With r²SCAN, we obtain for ZnV2O6 [#38] a V–O nearest-neighbor distance of 1.57 Å and a Zn–O nearest-neighbor distance of 1.92 Å.
With HSE, we obtain for Hf4CoSi [#97] a computed band gap of 0.00 eV.
With r2SCAN+rVV10, we obtain for PtTe [#166] a 11 component of the elastic stiffness tensor in Voigt notation of 146 GPa, a 12 component of the elastic stiffness tensor in Voigt notation of 72.3 GPa, a 13 component of the elastic stiffness tensor in Voigt notation of 43.6 GPa, a 33 component of the elastic stiffness tensor in Voigt notation of 67.2 GPa, a 44 component of the elastic stiffness tensor in Voigt notation of 28.4 GPa and a 14 component of the elastic stiffness tensor in Voigt notation of 14.6 GPa.
With r²SCAN, we obtain for In6AlSb7 [R3m] (-2% uniaxial strain along [0001]) a volume per atom of 34.0 Å³ per atom.
With r²SCAN, we obtain for Mn3Zn2Ge5 [#63] a ΔHf of -0.05 eV/atom.
Calculations on a-Si72C28 (ρ = 2.301 g/cm³) with r2SCAN+rVV10 (remark: a learned potential made the glass) yield a harmonic lattice specific heat CV at 500 K of 0.921 J/g·K and a harmonic lattice specific heat CV at 600 K of 0.958 J/g·K.
Calculations on BaPdCdGa [#160] (uniaxially strained by -1% along [0001]) with GGA-PBEsol yield a minimum optical phonon frequency ω_min at the Γ point (imaginary modes negative) of 66.03 cm⁻¹.
With r²SCAN, we obtain for Mn4Fe2AlPb [#139] a computed band gap of 0.00 eV.
With r²SCAN, we obtain for MnAu8In2 [#12] a largest local spin moment inside an integration sphere of 4.22 μB.
Calculations on GdCoC [#131] with r²SCAN yield a computed band gap of 0.00 eV.
With r²SCAN, we obtain for Ca2VH6 [#225] a volume per atom of 10.8 Å³ per atom.
Calculations on conduction-band electrons in Al2Si4O10(O2) [#2] with HSE06+SOC (remark: The electrons are so heavy that they may hop rather than move in bands, which the calculation assumes) yield a S at carrier concentration 1e+18 cm⁻³ and T = 600 K of -714 μV K⁻¹, a S at carrier concentration 1e+19 cm⁻³ and T = 600 K of -516 μV K⁻¹, a S at carrier concentration 1e+20 cm⁻³ and T = 600 K of -318 μV K⁻¹ and a S at carrier concentration 1e+21 cm⁻³ and T = 600 K of -119 μV K⁻¹.